| crystal | space group | system | method | remark | heat of solution ΔH_sol at the solubility limit [eV] | volume change [Å³ per solute atom] |
|---|---|---|---|---|---|---|
| cubic ScZrMo4 | F-43m | dilute solid solution of barium | r²SCAN | it replaces Zr | 4.14 | 8.6 |
| NbNiP | Pnma | dilute Ga solute | r²SCAN | it replaces P | 0.38 | 3.8 |